Calculated properties

monoclinic Pt$_6$BBi$_2$ [C2/m]; r2SCAN; reflectivity at 450 nm 60 %; reflectivity at 550 nm 61 %; reflectivity at 633 nm 59 %; reflectivity at 650 nm 59 %
orthorhombic CoNi [Pmmn]; r2SCAN; reflectivity at 450 nm 68 %; reflectivity at 550 nm 70 %; reflectivity at 633 nm 69 %; reflectivity at 650 nm 69 %
SrMgZrPt2 [I-4m2]; r2SCAN; reflectivity at 450 nm 38 %; reflectivity at 550 nm 38 %; reflectivity at 633 nm 48 %; reflectivity at 650 nm 48 %
tetragonal Nb$_2$CrSi$_2$ [P4/mbm]; r2SCAN; reflectivity at 450 nm 49 %; reflectivity at 550 nm 51 %; reflectivity at 633 nm 53 %; reflectivity at 650 nm 53 %
monoclinic RhSnS$_3$ [P2$_1$/m]; r2SCAN+rVV10; reflectivity at 450 nm 39 %; reflectivity at 550 nm 39 %; reflectivity at 633 nm 44 %; reflectivity at 650 nm 47 %
tetragonal Ca$_5$PdPt$_4$ [P4/mmm]; r2SCAN; reflectivity at 450 nm 60 %; reflectivity at 550 nm 70 %; reflectivity at 633 nm 75 %; reflectivity at 650 nm 75 %
tetragonal Ba$_4$AgAu [P4/mmm]; r2SCAN; reflectivity at 450 nm 13 %; reflectivity at 550 nm 40 %; reflectivity at 633 nm 57 %; reflectivity at 650 nm 62 %
monoclinic AuAlBr$_5$ [C2/c]; r2SCAN+rVV10; reflectivity at 450 nm 11 %; reflectivity at 550 nm 9 %; reflectivity at 633 nm 16 %; reflectivity at 650 nm 17 %